DFT results

crystal, symmetry, case, functional, remark, result
Mg2ZnN2, I4/mmm, "Zn on N's site, in equilibrium with the phases into which the crystal would decompose", r²SCAN with HSE06 band edges, further charges may be stable, defect formation energy at the valence band maximum (q = +3) 0.82 eV; defect formation energy at the valence band maximum (q = +2) 1.54 eV; defect formation energy at the valence band maximum (q = +1) 2.58 eV; defect formation energy at the valence band maximum (q = 0) 3.87 eV; defect formation energy at the valence band maximum (q = -1) 5.69 eV
AlGaSb2(001)/Nb3Sn interface, -, -, r²SCAN, -, interface energy 0.54 J m⁻²